Computed values

Task: estimate the HISS+SOC result for NbIr3 (P63/mmc).
Answer: unit-cell volume (Z = 2) 115.6 Å³

Q: What does DFT (r2SCAN) give for CeNi2P2 (I4/mmm)?
A: The unit-cell volume (10 atoms) is 147.3 Å³.

Task: estimate the DFT (r2SCAN) result for Sr2CrTaO6 (P4/mcc) (remark: not the ground state).
Answer: unit-cell volume 247.6 Å³, number of atoms in the cell 20 and volume per atom 12.38 Å³

Q: What does MS2 give for BN (P-6m2)?
A: The unit-cell volume (Z = 1) is 11.57 Å³.

Q: What does DFT-PBEsol give for VZr2CN2 (P3m1)?
A: The unit-cell volume is 65.36 Å³ and the number of formula units Z is 1.

Q: What does DFT (r2SCAN) give for Y6NS5 (C2/m)?
A: The unit-cell volume is 482.2 Å³ and the number of formula units Z is 2.

Task: estimate the PET-OMAD-S+D3(BJ) (machine-learned potential) result for Ca2Mn3ReO16 (Cm).
Answer: unit-cell volume (44 atoms) 635.4 Å³

Q: What does PBEsol+D3 give for chalcopyrite CuInSe2 (I-42d)?
A: The unit-cell volume is 380.9 Å³ and the number of atoms in the cell is 16.

Q: What does SevenNet-l3i5 (machine-learned potential) give for Mn6AlSi (Pm-3)?
A: The unit-cell volume (8 atoms) is 90.76 Å³.

Task: estimate the SCAN result for CaGeC (P4/nmm).
Answer: unit-cell volume (6 atoms) 108.1 Å³

Q: What does MACE-MPA-0 (machine-learned potential) give for TaAg8 (I4/mmm)?
A: The unit-cell volume (Z = 2) is 326.5 Å³.

Task: estimate the DFT (r2SCAN) result for PtSi (I4/mcm).
Answer: unit-cell volume 313.8 Å³ and number of formula units Z 8

Q: What does DFT (r2SCAN) give for Sr2CaWO6 (P21/c)?
A: The unit-cell volume (20 atoms) is 277.2 Å³.

Q: What does DFT (r2SCAN) give for Sc16O15 (R-3m)?
A: The unit-cell volume (hexagonal axes) is 1057 Å³ and the number of atoms in the cell is 93.

Q: What does HISS give for Zr2RuCo3 (R-3m) (remark: doubtful: the cells may be in different spin or electronic states, so their differences needn't come from the stated change)?
A: The unit-cell volume (hexagonal axes) is 249.9 Å³ and the number of formula units Z is 3.

Task: estimate the rev-vdW-DF2 result for WNbS4 (P-6m2).
Answer: unit-cell volume 111.4 Å³ and number of atoms in the cell 6

Q: What does DFT (r2SCAN) give for LaReSi (P4/nmm)?
A: The unit-cell volume (6 atoms) is 133.0 Å³ and the volume per atom is 22.17 Å³.

Q: What does DFT-PBEsol give for Ag2TlBiI4Br2 (P1)?
A: The unit-cell volume is 367.1 Å³ and the number of atoms in the cell is 10.

Task: estimate the DFT (r2SCAN) result for ZnAl2S4 (R3m).
Answer: unit-cell volume (hexagonal axes) 414.1 Å³ and number of formula units Z 3

Task: estimate the DFT (r2SCAN) result for Hf2CSn (R-3m).
Answer: unit-cell volume (hexagonal axes) 210.3 Å³ and number of formula units Z 3

Task: estimate the PET-OMat-S (machine-learned potential) result for Zr3Ta3Ir2 (R32).
Answer: unit-cell volume (hexagonal axes, 24 atoms) 444.6 Å³

Task: estimate the WC result for PdAg2Br6 (P-31m).
Answer: unit-cell volume 224.6 Å³ and number of formula units Z 1

Q: What does DFT-PBEsol give for Co2Ni2HfZrSi4 (C222)?
A: The unit-cell volume is 263.8 Å³ and the number of formula units Z is 2.

Q: What does DFT-PBEsol give for La4AlGa3 (Cm)?
A: The unit-cell volume is 430.2 Å³, the number of formula units Z is 2 and the volume per atom is 26.89 Å³.